Simulation summary

According to DFT (r2SCAN), Ca1 La2 O6 Rh1 in P2<sub>1</sub>/c, monoclinic has an effective mass of electrons at an angle of 18° to the normal of the (100) plane of 14 mₑ, an electron effective mass at 18° from the c axis of 22 mₑ and an electron effective mass along b of 23 mₑ.
According to DFT (r2SCAN), Au1 Cs1 Ga2 in Cmcm, orthorhombic has an occupation n_4p per Ga atom of 2.2 and a normalized first moment of the occupied Ga 4p projected density of states about E<sub>F</sub> of -3.09 eV.
According to DFT (r2SCAN), the (210) surface of Cu2ZnSiSe2S2 in C2 has a surface energy γ of 0.52 J/m^2.
According to DFT (r2SCAN), Cs3CdH5 in I4/mcm (remark: without LO-TO splitting) has an ω<sub>max</sub>(Γ) of 1393 cm^-1.
At the DFT (r2SCAN) level, Cu1 Hf1 Rh1 Zn1 in I-4m2, tetragonal shows an occupation n_5d per Hf atom of 3.3, a normalized first moment of the occupied Hf 5d projected density of states about E<sub>F</sub> of -2.97 eV, an occupation n_4d per Rh atom of 8.5, a normalized first moment of the occupied Rh 4d projected density of states about E<sub>F</sub> of -3.00 eV, an occupation n_3d per Cu atom of 9.7 and a normalized first moment of the occupied Cu 3d projected density of states about E<sub>F</sub> of -3.80 eV.
According to DFT (r2SCAN), O10 P2 Sn5 in P-1, triclinic has a bulk modulus B<sub>0</sub> of 18 GPa.
According to DFT (r2SCAN), a tetragonal YOF(0 0 1) slab (F termination above Y) has a displacement of surface fluorine atoms away from the middle of the slab of -0.23 angstrom.
At the r2SCAN with HSE06 band edges level, Sn replacing Bi in Bi1 O9 Sb3 in P2<sub>1</sub>/m, monoclinic shows a number of unpaired spins in charge state +1 of 0.00, a number of unpaired spins in charge state 0 of 1 and a number of unpaired spins in charge state -1 of 0.00.
According to DFT (r2SCAN), CrNi6Cu in P4/mmm has an interband ε<sub>2</sub> at 3 eV of 14 and an interband ε<sub>2</sub> at 5 eV of 4.7.
At the DFT (r2SCAN) level, Lu1 Pb2 in I4/mmm, tetragonal (remark: elastically unstable) shows an elastic tensor component C<sub>11</sub> of 39.0 GPa, an elastic tensor component C<sub>12</sub> of 76.4 GPa, an elastic tensor component C<sub>13</sub> of 48.0 GPa, an elastic tensor component C<sub>33</sub> of 60.1 GPa, an elastic tensor component C<sub>44</sub> of 26.5 GPa and an elastic tensor component C<sub>66</sub> of 9.1 GPa.
According to DFT (r2SCAN), Ba2MgPt2 in Immm has a volume per atom of 27.5 Å³/atom.
At the DFT (r2SCAN) level, Ba1 Ge7 P12 in R-3, rhombohedral shows a distance to the convex hull of 0.0 meV per atom, a cohesive energy of 3.71 eV per atom and a volumetric mass density of 3.87 g/cm^3.
At the DFT (r2SCAN) level, ordered CuTe<sub>0.5</sub>S<sub>1.5</sub> in Cc, monoclinic shows a Fröhlich α (electrons) of 0.375, a polaron binding energy for electrons of 8.8 meV, a polaron mass for electrons of 0.58 mₑ, a dimensionless Fröhlich hole–phonon coupling constant of 0.611, an E<sub>b</sub> (hole polaron) of 14 meV and a hole effective mass including the polaron correction of 1.6 mₑ.
At the r2SCAN+rVV10 level, Cs1 Te3 Y1 Zn1 in Cmcm, orthorhombic (T = 300 K) shows a phonon frequency at which cumulative κ<sub>lat</sub> reaches 50% of the total of 36 cm^-1 and a phonon frequency at which cumulative κ<sub>lat</sub> reaches 90% of the total of 111 cm^-1.
At the r2SCAN+rVV10, from the Fermi surface level, AlSn2Ge2 in I-4 shows a ⟨ħω_p⟩ of 3.86 eV.
According to hybrid DFT (HSE06), F replacing O in Cu2 In1 O4 Sc1 in P-3m1, trigonal (2d site at (1/3, 2/3, 0.09)) (remark: further charges may be stable) has a transition level ε(+1/0) measured from the VBM of 2.04 eV and a transition level ε(+1/0) measured down from the CBM of 0.07 eV.